Compound & Space group & Case & experiment & Method & Remark & Result \\
\hline
triclinic SnBi2O6 & P-1 & - & - & HSE & - & calculated band gap 1.86 eV \\
monoclinic Cu2ThSr2S5 & C2/m & - & - & GGA-PBEsol & doubtful & static dielectric constant 16.8 \\
ScZrSi2 & Amm2 & - & - & r²SCAN & - & permittivity at 633 nm (ε1) 5.7; permittivity at 633 nm (ε2) 17 \\
tetragonal CoTi10Sb5 & I422 & - & - & r²SCAN & - & log moment slope with log volume 4.48; hydrostatic bulk modulus 124 GPa \\
U3Si & I4/mmm & started as C2/m & U3Si (ε, body-centred tetragonal, I4/mcm): density = 15.58 g/cm³ (theoretical density) & GGA-PBEsol & - & density 16.76 g/cm³; mean distance to the nearest neighbour 2.837 Å; lattice constant a 5.924 Å; lattice constant c 8.379 Å; shortest distance from U to another atom 2.762 Å \\
ScSeS & C2/m & (001) surface, 5.0 Å film & - & WC & - & surface electron affinity 4.07 eV \\
cubic AlCuI4 & P-43n & - & - & HSE & - & calculated least direct gap 4.10 eV \\
MgTe2 & Pnnm & - & - & r²SCAN+rVV10 & - & bulk modulus 42 GPa \\
InAsSb (Sb fraction 0.25)–InAlSb (In fraction 0.0625) heterointerface (substrate: Al0.75Ga0.25Sb(001)) & - & - & - & HSE06+SOC & - & electron barrier from the first layer into the second 1.382 eV; hole barrier from the first layer into the second 0.030 eV; calculated first layer's gap 0.057 eV; calculated second layer's gap 1.469 eV \\
Ta3Mo2Fe & P4/mmm & - & - & r²SCAN & - & plasma frequency 4.57 eV; rms Fermi velocity 4.84 ×10⁵ m/s; resistivity times mean free path 12.4 ×10⁻¹⁶ Ω m²; lowest plasma frequency 3.23 eV; highest plasma frequency 5.11 eV; resistivity times mean free path along best axis 10.0 ×10⁻¹⁶ Ω m² \\
triclinic Zr2ON2 & P1 & niobium dopant on a zirconium site, 1a position with (x, y, z) = (0.0, 0.49, 0.51) & - & HSE & further charges may be stable & transition level above valence band (+1/0) 2.59 eV; transition level below conduction band (+1/0) 0.06 eV \\
monoclinic PuCaNa2O4 & P2/m & - & - & r²SCAN & - & energy above hull 3 meV/atom; cohesive energy 5.10 eV/atom; density 5.85 g/cm³; formation energy with spin-orbit coupling -2.765 eV/atom \\